First-principles data

1. Ru2TaIn [Fm-3m]: HSE06 hybrid DFT Heyd–Scuseria–Ernzerhof (HSE06) bulk modulus B 250 GPa, HSE06 shear modulus G 139 GPa, Young's modulus calculated with HSE06 352 GPa